Calculated properties

r²SCAN+D3(BJ) predicts that C18H12N4 (P-1, No. 2) has a conventional cell volume (Z = 1) of 357.6 Å³.
DFT-r2SCAN predicts that PdAs2O6 (palladium metaarsenate) (P-31m, No. 162) has a conventional cell volume (Z = 1) of 95.13 Å³ and a volume per atom of 10.57 Å³.
DFT-r2SCAN predicts that bcc iron has a conventional cell volume of 23.48 Å³, a number of atoms in the cell of 2 and a volume per atom of 11.74 Å³.
DFT-r2SCAN predicts that L12 cerium trialuminide has a conventional cell volume (Z = 1) of 80.67 Å³.
DFT-HSE06 gives LaRuCoB2 (I-4m2, No. 119) a conventional cell volume (Z = 2) of 144.9 Å³.
DFT-r2SCAN gives Sc2Co2Zn15 (R-3m, No. 166) a conventional cell volume (hexagonal axes) of 827.1 Å³, a number of atoms in the cell of 57 and a volume per atom of 14.51 Å³.
r²SCAN0 predicts that GeO2 (germanium dioxide) (C2/m, No. 12) has a conventional cell volume (Z = 6) of 171.1 Å³.
DFT-r2SCAN gives TaTiSi (I4/mmm) a conventional cell volume of 186.5 Å³ and a number of atoms in the cell of 12.
DFT-r2SCAN gives LiNbSi2 (I4/mmm, No. 139) a conventional cell volume (Z = 2) of 109.4 Å³ and a volume per atom of 13.67 Å³.
r²SCAN+rVV10 gives Cs3Pm2AcTe6 (C2/m) a conventional cell volume (Z = 2) of 1014 Å³.
r²SCAN+U predicts that Magnéli phase trivanadium pentoxide (P2/c, No. 13) has a conventional cell volume (Z = 4) of 329.6 Å³.
r²SCAN+rVV10 gives Lu3Al2 (P4/mbm, No. 127) a conventional cell volume (Z = 2) of 237.5 Å³.
DFT-r2SCAN predicts that Sr2AgPd3Al4 (P-4m2) has a conventional cell volume (Z = 1) of 205.1 Å³.
DFT-r2SCAN gives NaScSe2 (R3m, No. 160) a conventional cell volume (hexagonal axes, 12 atoms) of 280.4 Å³.
DFT-r2SCAN predicts that Mo2WAl (Imm2) has a conventional cell volume of 123.7 Å³ and a number of formula units Z of 2.
DFT-HSE06 predicts that PbV2O6 (lead metavanadate) (C222, No. 21) has a conventional cell volume (54 atoms) of 821.7 Å³ and a volume per atom of 15.22 Å³.
DFT-PBE predicts that CaTiO3 (R3m) has a conventional cell volume (hexagonal axes, Z = 3) of 179.5 Å³ and a volume per atom of 11.97 Å³.
DFT-r2SCAN predicts that D011 nickel trialuminide has a conventional cell volume of 228.6 Å³ and a number of formula units Z of 4.
DFT-PBE gives CdHgSSe (P3m1, No. 156) a conventional cell volume of 113.7 Å³, a number of atoms in the cell of 4 and a volume per atom of 28.41 Å³.
DFT-r2SCAN predicts that LiMgAl3TiSi2O12 (P21, No. 4) has a conventional cell volume (Z = 2) of 426.8 Å³ and a volume per atom of 10.67 Å³.
DFT-PBEsol predicts that Y3InO (Pm-3m, No. 221) has a conventional cell volume of 105.1 Å³ and a number of atoms in the cell of 5.
revPBE predicts that W10O29 (P2/m, No. 10) has a conventional cell volume of 1124 Å³, a number of formula units Z of 2 and a volume per atom of 14.41 Å³.
DFT-HSE06 gives CaFeOS (P21, No. 4) a conventional cell volume (8 atoms) of 143.0 Å³.
DFT-r2SCAN gives HfTi5Ge4 (P4/m, No. 83) a conventional cell volume (10 atoms) of 164.6 Å³.
rev-vdW-DF2 gives NbW3Se2S6 (Pm, No. 6) a conventional cell volume (Z = 1) of 229.6 Å³.
WC predicts that HfZrMo2 (P4/mmm) has a conventional cell volume of 71.64 Å³ and a number of formula units Z of 1.
PBE+D3 predicts that Mg3ZnS4 (Cmmm, No. 65) has a conventional cell volume (16 atoms) of 275.0 Å³.
r²SCAN+rVV10 gives CsBr3 (cesium tribromide) (I4/mcm, No. 140) a conventional cell volume (16 atoms) of 623.2 Å³.
DFT-r2SCAN predicts that Ni15InAl4 (P4/mmm, No. 123) has a conventional cell volume of 226.0 Å³ and a number of atoms in the cell of 20.
DFT-PBEsol gives LaYGeMoO8 (I-4, No. 82) a conventional cell volume of 301.7 Å³ and a number of atoms in the cell of 24.
DFT-PBE predicts that scheelite hafnium germanate has a conventional cell volume (24 atoms) of 256.0 Å³ and a volume per atom of 10.67 Å³.
PET-OMat-S (machine-learned potential) gives Ni3Fe5 (Cmmm) a conventional cell volume of 182.0 Å³, a number of atoms in the cell of 16 and a volume per atom of 11.38 Å³.